Calculated properties

- NbAlB4 (space group Pmmm, No. 47): revPBE volume of the conventional unit cell (6 atoms) 53.40 Å³
- L10 NiFe (space group P4/mmm): LDA volume of the conventional unit cell (2 atoms) 20.64 Å³
- Nb2Ni3Ga (space group P6_3/mmc, No. 194): PBE volume of the conventional unit cell (12 atoms) 163.0 Å³
- ScZnAlSn (space group Pmmm): HSE06 volume of the conventional unit cell (Z = 1) 75.45 Å³, volume per atom 18.86 Å³
- Zr8C2N (space group C2/m, No. 12): r2SCAN+rVV10 volume of the conventional unit cell 399.1 Å³, number of atoms in the cell 22, volume per atom 18.14 Å³
- ZrGaAl2 (space group I4/mmm, No. 139): HSE06 volume of the conventional unit cell 139.8 Å³, number of atoms in the cell 8
- MgPd3Sb (space group P2/m, No. 10): r2SCAN volume of the conventional unit cell 181.7 Å³, number of atoms in the cell 10
- C5H13Cl3N2Cd (space group P2_1, No. 4): rVV10 volume of the conventional unit cell (Z = 2) 543.1 Å³, volume per atom 11.31 Å³